DFT results

* BiCrO2F2 [C2/c]: PBE+U conventional cell volume 343.0 Å³, number of formula units Z 4